According to r²SCAN, CaLaAgSe₃ (space group No. 62) has a volume of the conventional unit cell of 614.2 Å³ and a number of formula units Z of 4.
According to SevenNet-0 (machine-learned potential), Sr₂Mn₂ZnSb₃ (space group No. 107) has a volume of the conventional unit cell (Z = 2) of 436.2 Å³ and a volume per atom of 27.26 Å³.